Simulation summary

1. Y2Se3 (yttrium(III) selenide) (Fddd, no. 70), at 300 K: r2SCAN+rVV10 lattice thermal conductivity (a) 3.7 W/(m K), lattice thermal conductivity (b) 3.4 W/(m K), lattice thermal conductivity (c) 3.5 W/(m K)
2. Cs2TlCoF6 (Immm, no. 71): hybrid DFT (HSE06) theoretical least direct gap 2.67 eV, theoretical band gap with spin-orbit coupling 2.64 eV
3. BaMgF4 (barium magnesium fluoride) (Cmcm, no. 63), (100) slab, BaMgF4 termination above BaMgF4: DFT (r2SCAN) outer atoms move out from slab middle (Ba) -0.06 Å, outer atoms move out from slab middle (Mg) -0.15 Å
4. SrLiBi (I41md): HISS volume 30.4 Å³ per atom
5. HfRhCuZn (F-43m, no. 216), (110) slab, 10.9 Å film: DFT (PBEsol) density of states within about 0.2 eV of the Fermi level 0.689 states/eV per atom
6. RhCuSn4 (I4/mcm, no. 140): DFT (r2SCAN) interband ε2 (3 eV) 19, interband ε2 (5 eV) 9.1
7. ZnBe3Te4 (P-43m, no. 215): DFT (r2SCAN) bulk modulus 57 GPa
8. Ni3PtO2(BO3)2 (C2/m), at 600 K: r2SCAN+U frequency below which heat is carried (50%) 82 cm-1, frequency below which heat is carried (90%) 192 cm-1
9. Mg5PdIn2Ga2 (P4/mbm, no. 127): DFT (r2SCAN) reflectance (450 nm) 73 %, reflectance (550 nm) 82 %, reflectance (633 nm) 82 %, reflectance (650 nm) 82 %
10. Cs2CaZn2S4 (C2/m, no. 12): DFT (PBEsol) (remark: without LO-TO splitting) top optical phonon 318 cm⁻¹
11. MgZn3STe3 (R3m, no. 160): PET-OMat-S (machine-learned potential) energy of formation -0.59 eV per atom
12. LiMnBr3 (P21/m): r2SCAN+U+rVV10 energy above hull 38 meV/atom, density 3.99 g/cm³
13. BiSiTe3 (P-31m, no. 162): r2SCAN+rVV10 gap slope with pressure -227 meV/GPa, theoretical gap slope with log volume 4.67 eV, theoretical least direct gap slope with log volume 2.98 eV, hydrostatic bulk modulus 20.6 GPa
14. LaCoSb2 (P4/nmm, no. 129), (112) slab: DFT (r2SCAN) surface energy 0.90 J/m²
15. CaSc2Se4 (Cmcm): DFT (r2SCAN) energy above hull 26 meV/atom, cohesive energy 4.94 eV/atom, density 4.44 g/cm³
16. TlErS2 (R-3m, no. 166), mobile holes (h⁺): hybrid DFT (HSE06) Seebeck coefficient at 600 K (doping 1e+18 per cm³) 461 μV/K, Seebeck coefficient at 600 K (doping 1e+19 per cm³) 267 μV/K, Seebeck coefficient at 600 K (doping 1e+20 per cm³) 104 μV/K
17. Ba5Te3I3 (C2/m, no. 12), (001) slab: DFT (r2SCAN) surface energy 0.20 J/m²
18. PN2H (phospham) (P2_12_12_1, no. 19): DFT (r2SCAN) volume 9.7 Å³ per atom
19. NaCeSe4 (P4/nbm, no. 125): r2SCAN+rVV10 shifted to the HSE06 gap theoretical onset above band gap 0.70 eV, onset of direct absorption at 10 per μm 2.15 eV, direct absorption at 589 nm 0.00 per μm, efficiency of an ideal solar cell 0.5 μm thick by direct absorption 11.7 %
20. LaPd2Te2 (Pnma, no. 62): r2SCAN, for the best-conducting or the mean polarisation (remark: above a zero of ε1 at 1.11 eV that is too damped to count) energy of the lowest plasmon for the best-conducting or the mean polarisation 13.54 eV
21. hexagonal PtSb(10-11) on a cubic MnO(100) substrate: r2SCAN+rVV10 shortest distance across 2.30 Å, interface dipole 1.55 eV
22. Ba2Pd6AsP (R-3m): DFT (r2SCAN) volume 21.0 Å³ per atom
23. GdPS (Pnma, no. 62): DFT (r2SCAN) nearest neighbours (P–P) 2.23 Å, nearest neighbours (Gd–S) 2.77 Å
24. Sr2AsN2 (C2/m, no. 12): DFT (r2SCAN) nearest neighbours (N–N) 1.18 Å, nearest neighbours (Sr–N) 2.66 Å, nearest neighbours (Sr–As) 3.07 Å